MgHgSe2 [I-42d], temperature: 300 | Boltzmann equation in r2SCAN | mean lattice thermal conductivity in r2SCAN at 300 K 0.747 W/(m K) | lattice thermal conductivity in its worst direction at 300 K by the Boltzmann equation in r2SCAN 0.71 W/(m K) | ratio of the best direction's lattice thermal conductivity to the worst's at 300 K by the Boltzmann equation in r2SCAN 1.17 | mean width of the phonons, as a share of their frequency, at 300 K by the Boltzmann equation in r2SCAN 5.36 % | share of the lattice thermal conductivity that is tunnelling between modes at 300 K by the Boltzmann equation in r2SCAN 14.86 %
Li2Sr2Ge5O13 [P-1], temperature: 300 | Boltzmann equation in r2SCAN | mean lattice thermal conductivity in r2SCAN at 300 K 1.34 W/(m K) | lattice thermal conductivity in its worst direction at 300 K by the Boltzmann equation in r2SCAN 1.06 W/(m K) | ratio of the best direction's lattice thermal conductivity to the worst's at 300 K by the Boltzmann equation in r2SCAN 1.49 | mean width of the phonons, as a share of their frequency, at 300 K by the Boltzmann equation in r2SCAN 5.30 % | share of the lattice thermal conductivity that is tunnelling between modes at 300 K by the Boltzmann equation in r2SCAN 45.00 %
Sn5Te6 [C2/m], temperature: 300 | Boltzmann equation in r2SCAN (remark: without scattering by electrons; metallic, and in good metals electrons carry most of the heat; the lattice part leaves out scattering by electrons, so may be too high) | mean lattice thermal conductivity in r2SCAN at 300 K 1.1 W/(m K) | lattice thermal conductivity in its worst direction at 300 K by the Boltzmann equation in r2SCAN 0.92 W/(m K) | ratio of the best direction's lattice thermal conductivity to the worst's at 300 K by the Boltzmann equation in r2SCAN 1.51
Be3WN4 [P-43m], temperature: 300 | Boltzmann equation in r2SCAN | mean lattice thermal conductivity in r2SCAN at 300 K 54.5 W/(m K) | lattice thermal conductivity in its worst direction at 300 K by the Boltzmann equation in r2SCAN 54.47 W/(m K) | ratio of the best direction's lattice thermal conductivity to the worst's at 300 K by the Boltzmann equation in r2SCAN 1.00 | mean width of the phonons, as a share of their frequency, at 300 K by the Boltzmann equation in r2SCAN 0.44 % | share of the lattice thermal conductivity that is tunnelling between modes at 300 K by the Boltzmann equation in r2SCAN 0.64 %